Calculated properties

Within LDA, MoNiB2 (010) (space group P2_1/m) (thickness t = 12.1 Å) is found to have a DOS within ~0.2 eV of EF of 0.390 states/eV per atom.
Within r2SCAN + SOC, electrons in Li2TaO3 (space group C2/m) (remark: The undoped crystal's own electrons and holes change the coefficient by 10 μV/K or more up to 10¹⁸ per cm³ at 600 K and up to 10²⁰ at 900 K, and the second set's often at heavier doping and lower temperature too. Those values hang on the gap, and on giving electrons and holes the same relaxation time. r2SCAN usually makes a gap too narrow. HSE06 gives these bands a gap of 1.46 eV) is found to have an absolute Seebeck coefficient S(T = 300 K) at doping level N = 1e+18 cm⁻³ of -643 uV/K, an absolute Seebeck coefficient S(T = 300 K) at doping level N = 1e+19 cm⁻³ of -446 uV/K, an absolute Seebeck coefficient S(T = 300 K) at doping level N = 1e+20 cm⁻³ of -253 uV/K and an absolute Seebeck coefficient S(T = 300 K) at doping level N = 1e+21 cm⁻³ of -88 uV/K.
ScFe2CoC (space group P4/mmm) was studied in PBEsol, where its lowest optical-branch frequency at the BZ center (negative for an imaginary mode) equals 174.8 cm-1.
Within r2SCAN+U, TiGe2O6 (space group P4_2/mnm) is found to have an incompressibility of 245 GPa.